Ca6SeS5 in C2/m / r2SCAN+D3(BJ)-ATM / volume: 23.2 Å^3/atom